DFT results

orthorhombic BaAu2Ga2 (space group Pnma), (102) slab by r²SCAN → workfunction 2.61 eV
antiperovskite Sr3SnO (space group Pm-3m), (111) surface, ending in Sr3Sn over O by r2SCAN+rVV10 → workfunction 3.14 eV
LaTi2Al20 (space group Fd-3m), (110) surface, ending in 1.5 Al (out of 5 Al) over half a plane of TiAl, 2 Al, 3.5 Al (out of 5 Al) and LaTiAl5 by r²SCAN → workfunction 4.33 eV
tetragonal CoIr4 (space group I4/m), (101) slab, top layer Ir, then Ir, Ir and Ir by r²SCAN → workfunction 5.20 eV
tetragonal CaCo2BP (space group I4mm), (100) slab, 3.6 Å slab by HSE → workfunction 3.28 eV
hexagonal Zr5CuPb3 (space group P6_3/mcm), (11-20) slab by r2SCAN+rVV10 → workfunction 4.20 eV
trigonal GeTe2 (space group P-3m1), (01-11) slab by r2SCAN+rVV10 → workfunction 4.91 eV
monoclinic V10Co (space group C2/m), (110) slab, 7.7 Å slab by HSE → workfunction 4.03 eV
CaAu3Al7 (space group R-3c), (11-23) surface by r²SCAN → workfunction 3.99 eV
Mo5Ru (space group P-3m1), (10-10) surface by r2SCAN+rVV10 → workfunction 4.17 eV
orthorhombic PdSn, (101) slab, top layer Pd, then PdSn by r²SCAN → workfunction 4.49 eV
Ti3P-type Nb3Si, (110) slab, top layer Nb, then Nb, Nb and Si by r²SCAN → workfunction 3.66 eV
RhPd4Ni4 (space group I4/mmm), (110) surface, 11.2 Å film by r2SCAN+rVV10 → workfunction 4.92 eV
tetragonal BaCu2Ga2 (space group I4/mmm), (112) slab by r²SCAN → workfunction 3.02 eV
rhombohedral Gd3Pd4 (space group R-3), (3-2-12) slab by r²SCAN → workfunction 3.35 eV
rhombohedral Au3Sn3Bi (space group R-3), (0001) slab, 12.1 Å slab by r²SCAN → workfunction 4.62 eV
tetragonal WPtCu (space group P4/nmm), (100) slab, 5.5 Å slab by LDA → workfunction 5.03 eV
tetragonal ScRhPtSn (space group I-4m2), (100) slab, 4.2 Å slab by HSE → workfunction 3.55 eV
orthorhombic Gd3Sn7 (space group Cmmm), (110) slab, top layer Sn, then Gd, Sn and Sn by r²SCAN → workfunction 4.11 eV
orthorhombic Ca2Pt2Ag (space group Immm), (011) slab, top layer a half-occupied layer of Ag, then Pt by r²SCAN → workfunction 3.72 eV
rock salt TmAs (space group Fm-3m), (110) slab, top layer TmAs, then TmAs by r²SCAN → workfunction 3.95 eV
monoclinic Sc5CO5 (space group C2/m), (001) slab by r²SCAN → workfunction 2.54 eV
VTa2NbC4 (space group R-3m), (11-20) surface, 6.2 Å film by r2SCAN+SOC → workfunction 4.13 eV
hexagonal YAuGe (space group P6_3mc), (0001) slab, top layer a half-occupied layer of Y, then Ge by r²SCAN → workfunction 2.50 eV